Simulation summary

When rhombohedral K2FeRuO6 (R3m) is calculated with DFT-r2SCAN (remark: another spin order may be lower), the magnetic moment is 1.83 μB per formula unit.
We ran r2SCAN+U on SrFePuO5 (C2/c) and found that its net moment is 0.00 μB/formula unit.
When trigonal K2RhF6 (potassium hexafluororhodate(IV)) (P-3m1) is calculated with r2SCAN+D3(BJ)-ATM (remark: other calculations of this phase find no net moment), the net magnetisation is 1.00 μB per formula unit.
When orthorhombic LiCaBi (Pnma) is calculated with DFT-HSE06, the net magnetic moment is 0.00 μB per formula unit.
We ran SCAN on tetragonal IrCoAl2 (P4/mmm) and found that its net magnetisation is 0.43 μB per formula unit.
When triclinic LiOsIF5 (P-1) is calculated with DFT-r2SCAN, the net moment per formula unit is 0.00 μB.
When orthorhombic LiInSe (Aem2) is calculated with DFT-r2SCAN, the magnetic moment is 0.00 μB per formula unit.
We ran DFT-r2SCAN on monoclinic Ca3V2O8 (calcium orthovanadate) (C2/m) and found that its net magnetic moment per f.u. is 0.00 μB.